DFT results

Formula; Space group; Functional; Result
CaHfAu2Ge2; P-4m2; DFT (PBE); "volume of the unit cell 132.2 Å³; number of atoms in the cell 6"
VRhGe; Pnma; DFT (r2SCAN); "volume of the unit cell 175.1 Å³; number of atoms in the cell 12"
monoclinic Sr2GeS4; P21; DFT (PBE); volume of the unit cell (14 atoms) 366.9 Å³
monoclinic Al5Rh2Ti; Cm; r²SCAN+rVV10; volume of the unit cell (Z = 2) 235.6 Å³
La2Zn2SiGe; C2/m; hybrid DFT (HSE06); "volume of the unit cell 549.8 Å³; number of formula units Z 4"
orthorhombic Sn2Ni2Cu3Ag; Pmm2; DFT (PBEsol); volume of the unit cell (Z = 1) 112.4 Å³
cubic WAgO3; Pm-3m; optB86b-vdW; "volume of the unit cell (5 atoms) 60.04 Å³; volume per atom 12.01 Å³"
tetragonal cadmium aluminate; P-42m; DFT (PBEsol); "volume of the unit cell 91.44 Å³; number of formula units Z 1"
tetragonal ordered Zr0.2Ti0.8Be; P4/mmm; DFT (r2SCAN); "volume of the unit cell 131.9 Å³; number of atoms in the cell 10; volume per atom 13.19 Å³"
tetragonal Y2CaSb2Te3; I4/mmm; DFT (r2SCAN); volume of the unit cell (Z = 2) 484.0 Å³
orthorhombic Co3Y2; Cmce; DFT (r2SCAN); "volume of the unit cell 359.0 Å³; number of atoms in the cell 20"
rhombohedral ordered Hg0.5Cd0.5O; R3m; DFT (PBEsol); "volume of the unit cell (hexagonal axes) 204.1 Å³; number of atoms in the cell 12"